Calculated properties

MACE-MPA-0 (machine-learned potential) predicts that Cr1 Pd2 Zn6 (C2/m, No. 12) has a unit cell volume of 264.4 Å³, a number of atoms in the cell of 18 and a volume per atom of 14.69 Å³.
DFT-r2SCAN gives Ge7 Si25 (P1, No. 1) a unit cell volume (32 atoms) of 661.1 Å³ and a volume per atom of 20.66 Å³.